First-principles data

1. La4BiTe3 [Cmmm]: r2SCAN+rVV10 reflectivity at 450 nm 28 %, reflectivity at 550 nm 23 %, reflectivity at 633 nm 24 %, reflectivity at 650 nm 23 %